Calculated properties

According to DFT (r2SCAN), Ga4Si in P2/c has a unit cell volume of 1561 Å³ and a number of formula units Z of 16.